Sn3OsWO4 (space group R3m) by r2SCAN+rVV10, calibrated → tin-119 chemical isomer shift 2.61 mm/s
K2 O3 Sn2 (space group I2_13) by r2SCAN+rVV10, calibrated → tin-119 chemical isomer shift 2.22 mm/s
Ruddlesden–Popper Cs2SnI2Cl2 by r2SCAN+rVV10, calibrated → tin-119 chemical isomer shift 4.15 mm/s